Task: estimate the r²SCAN result for SrPd5Ge2 [Immm] (at 12 GPa).
Answer: maximum distance from Pd to its first-shell neighbors 2.878 Å and (V − V0)/V0 -8.191 %

Q: What does r²SCAN give for Pd4Au [Immm] ((010) plane strained biaxially by +0.5%)?
A: The maximum distance from Pd to its first-shell neighbors is 2.898 Å and the strain perpendicular to the (010) plane is -0.858 %.